Computed values

DFT-r2SCAN gives the zirconium nickel carbide Zr4NiC3 (P63/mmc) a reflectance (450 nm) of 46 %, a reflectance (550 nm) of 52 %, a reflectance (633 nm) of 57 % and a reflectance (650 nm) of 57 %.
DFT-r2SCAN gives CeRhSi3 (I4mm) a reflectance (450 nm) of 50 %, a reflectance (550 nm) of 53 %, a reflectance (633 nm) of 57 % and a reflectance (650 nm) of 58 %.
DFT-r2SCAN gives intermetallic Sc4MgZn5 (P4/mmm) a reflectance (450 nm) of 50 %, a reflectance (550 nm) of 53 %, a reflectance (633 nm) of 56 % and a reflectance (650 nm) of 56 %.
DFT-r2SCAN gives intermetallic MgTi2Rh3 (P4/mmm) a reflectance (450 nm) of 48 %, a reflectance (550 nm) of 46 %, a reflectance (633 nm) of 47 % and a reflectance (650 nm) of 48 %.
DFT-r2SCAN gives HfMn3B2 (P6/mmm) a reflectance (450 nm) of 47 %, a reflectance (550 nm) of 48 %, a reflectance (633 nm) of 51 % and a reflectance (650 nm) of 52 %.
DFT-r2SCAN gives the yttrium copper selenide Y3CuSe2 (C2/m) a reflectance (450 nm) of 24 %, a reflectance (550 nm) of 30 %, a reflectance (633 nm) of 37 % and a reflectance (650 nm) of 39 %.
DFT-r2SCAN gives MgAg7Zn2Sb2 (Cmmm) a reflectance (450 nm) of 64 %, a reflectance (550 nm) of 65 %, a reflectance (633 nm) of 66 % and a reflectance (650 nm) of 66 %.
DFT-r2SCAN gives the yttrium vanadium boride YV2B6 (P6/mmm) a reflectance (450 nm) of 48 %, a reflectance (550 nm) of 50 %, a reflectance (633 nm) of 51 % and a reflectance (650 nm) of 51 %.